DFT results

CuNiMnS4 (Imma) by r²SCAN → E_hull 2 meV atom⁻¹, cohesive energy of the solid 3.98 eV atom⁻¹, total DOS at the Fermi energy 0.31 per eV per atom, γ_bare 5.04 mJ/(mol K²), theoretical density 4.49 g cm⁻³
NiPdAs (P4/nmm) by r²SCAN → E_hull 26 meV atom⁻¹, cohesive energy of the solid 4.18 eV atom⁻¹, total DOS at the Fermi energy 0.77 per eV per atom, γ_bare 5.43 mJ/(mol K²), theoretical density 9.44 g cm⁻³ [measured: NiPdAs (majakite): density 10.5 g/cm³ (calculated from cell, X-ray)]
SrSn6Bi2 (C2/m) by r²SCAN+rVV10 → E_hull 74 meV atom⁻¹, cohesive energy of the solid 3.26 eV atom⁻¹, total DOS at the Fermi energy 0.33 per eV per atom, γ_bare 6.93 mJ/(mol K²), theoretical density 7.39 g cm⁻³, formation energy with SOC -0.165 eV atom⁻¹
La2NiIr4As3 (P-4m2) by r²SCAN → E_hull 26 meV atom⁻¹, cohesive energy of the solid 5.76 eV atom⁻¹, total DOS at the Fermi energy 0.37 per eV per atom, γ_bare 8.7 mJ/(mol K²), theoretical density 12.16 g cm⁻³, formation energy with SOC -0.786 eV atom⁻¹
CaNb3Se6 (P63/mcm) by r²SCAN → E_hull 0.0 meV atom⁻¹, cohesive energy of the solid 4.96 eV atom⁻¹, total DOS at the Fermi energy 0.41 per eV per atom, γ_bare 9.7 mJ/(mol K²), theoretical density 5.55 g cm⁻³
Ba2ZnIn3Sn4 (P-4m2) by r²SCAN → E_hull 41 meV atom⁻¹, cohesive energy of the solid 3.00 eV atom⁻¹, total DOS at the Fermi energy 0.26 per eV per atom, γ_bare 6.1 mJ/(mol K²), theoretical density 6.35 g cm⁻³, formation energy with SOC -0.427 eV atom⁻¹
Sr2AgGe2Si (Fmmm) by r²SCAN → E_hull 3 meV atom⁻¹, cohesive energy of the solid 3.72 eV atom⁻¹, total DOS at the Fermi energy 0.14 per eV per atom, γ_bare 1.92 mJ/(mol K²), theoretical density 5.10 g cm⁻³
Zr4Ta3 (I4/mmm) by r²SCAN → E_hull 141 meV atom⁻¹, cohesive energy of the solid 6.53 eV atom⁻¹, total DOS at the Fermi energy 1.42 per eV per atom, γ_bare 23.52 mJ/(mol K²), theoretical density 10.33 g cm⁻³, formation energy with SOC 0.136 eV atom⁻¹
Mg6PdAu5 (Immm) by r²SCAN → E_hull 0.0 meV atom⁻¹, cohesive energy of the solid 3.25 eV atom⁻¹, total DOS at the Fermi energy 0.28 per eV per atom, γ_bare 7.9 mJ/(mol K²), theoretical density 9.97 g cm⁻³, formation energy with SOC -0.636 eV atom⁻¹
YNiCu11 (C2/m) by r²SCAN → E_hull 22 meV atom⁻¹, cohesive energy of the solid 4.05 eV atom⁻¹, total DOS at the Fermi energy 0.38 per eV per atom, γ_bare 11.7 mJ/(mol K²), theoretical density 8.45 g cm⁻³
ScZrRuZn (F-43m) by r²SCAN → E_hull 84 meV atom⁻¹, cohesive energy of the solid 4.85 eV atom⁻¹, total DOS at the Fermi energy 0.69 per eV per atom, γ_bare 6.52 mJ/(mol K²), theoretical density 7.14 g cm⁻³
Ag2Zn8Al (C2/m) by r²SCAN → E_hull 48 meV atom⁻¹, cohesive energy of the solid 1.90 eV atom⁻¹, total DOS at the Fermi energy 0.28 per eV per atom, γ_bare 7.3 mJ/(mol K²), theoretical density 7.75 g cm⁻³
PdAg2Au2 (P-1) by r²SCAN → E_hull 17 meV atom⁻¹, cohesive energy of the solid 3.43 eV atom⁻¹, total DOS at the Fermi energy 0.27 per eV per atom, γ_bare 3.20 mJ/(mol K²), theoretical density 14.09 g cm⁻³, formation energy with SOC -0.095 eV atom⁻¹
Hf3NbC4 (Cmmm) by r²SCAN → E_hull 1 meV atom⁻¹, cohesive energy of the solid 7.99 eV atom⁻¹, total DOS at the Fermi energy 0.19 per eV per atom, γ_bare 3.60 mJ/(mol K²), theoretical density 11.57 g cm⁻³, formation energy with SOC -0.989 eV atom⁻¹
V3PtN (C2/m) by r²SCAN → E_hull 91 meV atom⁻¹, cohesive energy of the solid 5.74 eV atom⁻¹, total DOS at the Fermi energy 0.76 per eV per atom, γ_bare 8.90 mJ/(mol K²), theoretical density 10.06 g cm⁻³, formation energy with SOC -0.839 eV atom⁻¹
TiCoIn (P-62m) by r²SCAN → E_hull 161 meV atom⁻¹, cohesive energy of the solid 4.09 eV atom⁻¹, total DOS at the Fermi energy 0.60 per eV per atom, γ_bare 4.23 mJ/(mol K²), theoretical density 7.79 g cm⁻³
Ca2YNi6Zn9 (P6/mmm) by r²SCAN → E_hull 0.0 meV atom⁻¹, cohesive energy of the solid 3.09 eV atom⁻¹, total DOS at the Fermi energy 0.54 per eV per atom, γ_bare 23.0 mJ/(mol K²), theoretical density 6.67 g cm⁻³
TaV3Ga2C2 (P3m1) by r²SCAN → E_hull 19 meV atom⁻¹, cohesive energy of the solid 5.93 eV atom⁻¹, total DOS at the Fermi energy 0.52 per eV per atom, γ_bare 9.84 mJ/(mol K²), theoretical density 8.29 g cm⁻³, formation energy with SOC -0.567 eV atom⁻¹
Zr2AsTe2 (R-3m) by r²SCAN+rVV10 → E_hull 0.0 meV atom⁻¹, cohesive energy of the solid 5.20 eV atom⁻¹, total DOS at the Fermi energy 0.34 per eV per atom, γ_bare 4.00 mJ/(mol K²), theoretical density 6.50 g cm⁻³, formation energy with SOC -1.191 eV atom⁻¹
Hf2VNi (P4/mmm) by r²SCAN → E_hull 43 meV atom⁻¹, cohesive energy of the solid 5.72 eV atom⁻¹, total DOS at the Fermi energy 0.98 per eV per atom, γ_bare 9.28 mJ/(mol K²), theoretical density 11.31 g cm⁻³, formation energy with SOC -0.216 eV atom⁻¹
Hf4SnPN2 (P-6m2) by r²SCAN → E_hull 111 meV atom⁻¹, cohesive energy of the solid 6.53 eV atom⁻¹, total DOS at the Fermi energy 0.27 per eV per atom, γ_bare 5.04 mJ/(mol K²), theoretical density 11.84 g cm⁻³, formation energy with SOC -1.320 eV atom⁻¹
PdPt8Cu2 (C2/m) by r²SCAN → E_hull 28 meV atom⁻¹, cohesive energy of the solid 5.30 eV atom⁻¹, total DOS at the Fermi energy 1.14 per eV per atom, γ_bare 29.5 mJ/(mol K²), theoretical density 18.52 g cm⁻³, formation energy with SOC -0.082 eV atom⁻¹
Ce2AsBr2 (P-3m1) by r²SCAN+rVV10 → E_hull 0.0 meV atom⁻¹, cohesive energy of the solid 4.88 eV atom⁻¹, total DOS at the Fermi energy 0.42 per eV per atom, γ_bare 5.00 mJ/(mol K²), theoretical density 5.45 g cm⁻³
SrZn2Ge2 (I4/mmm) by r²SCAN → E_hull 81 meV atom⁻¹, cohesive energy of the solid 2.84 eV atom⁻¹, total DOS at the Fermi energy 0.32 per eV per atom, γ_bare 3.75 mJ/(mol K²), theoretical density 5.89 g cm⁻³
Mg8Ir2Cu (C2/m) by r²SCAN → E_hull 71 meV atom⁻¹, cohesive energy of the solid 3.11 eV atom⁻¹, total DOS at the Fermi energy 0.34 per eV per atom, γ_bare 8.9 mJ/(mol K²), theoretical density 5.46 g cm⁻³, formation energy with SOC -0.205 eV atom⁻¹
Y4MgAl2 (R-3m) by r²SCAN → E_hull 81 meV atom⁻¹, cohesive energy of the solid 3.87 eV atom⁻¹, total DOS at the Fermi energy 0.55 per eV per atom, γ_bare 9.10 mJ/(mol K²), theoretical density 3.81 g cm⁻³
LaFeC2 (Amm2) by r²SCAN → E_hull 29 meV atom⁻¹, cohesive energy of the solid 6.17 eV atom⁻¹, total DOS at the Fermi energy 0.019 per eV per atom, γ_bare 0.16 mJ/(mol K²), theoretical density 6.37 g cm⁻³
CaAu5Zn (I-4m2) by r²SCAN → E_hull 0.0 meV atom⁻¹, cohesive energy of the solid 3.41 eV atom⁻¹, total DOS at the Fermi energy 0.30 per eV per atom, γ_bare 4.90 mJ/(mol K²), theoretical density 13.68 g cm⁻³, formation energy with SOC -0.460 eV atom⁻¹
Ca3Co2Ga9 (Immm) by r²SCAN → E_hull 66 meV atom⁻¹, cohesive energy of the solid 3.34 eV atom⁻¹, total DOS at the Fermi energy 0.34 per eV per atom, γ_bare 11.1 mJ/(mol K²), theoretical density 5.78 g cm⁻³
CsCuRu2O8 (R-3) by r²SCAN+U → E_hull 62 meV atom⁻¹, total DOS at the Fermi energy 0.34 per eV per atom, γ_bare 9.5 mJ/(mol K²), theoretical density 4.30 g cm⁻³
Ti2Ni3Sn2 (R3m) by r²SCAN → E_hull 68 meV atom⁻¹, cohesive energy of the solid 4.72 eV atom⁻¹, total DOS at the Fermi energy 0.49 per eV per atom, γ_bare 8.05 mJ/(mol K²), theoretical density 7.86 g cm⁻³, formation energy with SOC -0.457 eV atom⁻¹
Co2Ni3Ir (C2/m) by r²SCAN → E_hull 55 meV atom⁻¹, cohesive energy of the solid 5.06 eV atom⁻¹, total DOS at the Fermi energy 0.96 per eV per atom, γ_bare 13.50 mJ/(mol K²), theoretical density 11.82 g cm⁻³, formation energy with SOC 0.029 eV atom⁻¹